Calculated properties

cubic gallium bismuth arsenide (Ga4BiAs3) [P-43m, no. 215]
functional: r2SCAN+rVV10
average linear TEC at T = 1000 K: 7.5 ×10⁻⁶ K⁻¹
average linear TEC at T = 1300 K: 7.5 ×10⁻⁶ K⁻¹

Hg2ReO5 [P21/c]
functional: hybrid DFT (HSE06)
calculated E_gap: 3.5 eV

monoclinic CrSeI [P21/m, no. 11], 2D sheet, 1-layer slab
functional: TM
surface EA: 4.3 eV

monoclinic sodium manganese oxide (NaMnO2) [P2/c, no. 13]
functional: DFT (PBEsol)
net magnetic moment μ: 0.0 μB per atom

monoclinic barium lanthanum ruthenium oxide (Ba4LaRu3O12) [C2/m, no. 12]
functional: hybrid DFT (HSE06)
calculated E_gap: 1.5 eV

Sc3ZnAl2 [P4/mmm], Li substituting for Zn, 1 in 4
functional: OFR2
DOS near E_F (about ±0.4 eV): 0.588 states/eV per atom

triclinic Ti7CaBa31SiN32 [P1, no. 1]
functional: r2SCANh
calculated E_gap: 1.8 eV

cubic NiInGa intermetallic [F-43m, no. 216]
functional: DFT (r2SCAN)
interband contribution to ε_2 at 0.5 eV: 21
interband contribution to ε_2 at 0.75 eV: 29
interband contribution to ε_2 at 1 eV: 12
interband contribution to ε_2 at 1.25 eV: 5.9
interband contribution to ε_2 at 1.5 eV: 5.8
interband contribution to ε_2 at 2 eV: 11